Simulation summary

Formula; Symmetry; Theory; Plasma energy [eV]; Root mean square Fermi speed [×10⁶ m/s]; Coupling weighted logarithmic mean phonon energy [meV]; Coupling weighted root mean square phonon energy [meV]; Lambda times mean square phonon energy [meV²]; Phonon energy below which half of lambda lies [meV]
Pd2HfIn; Fm-3m; DFT (r2SCAN); 4.6; 0.51; 6.7; 9.2; 72; 7.3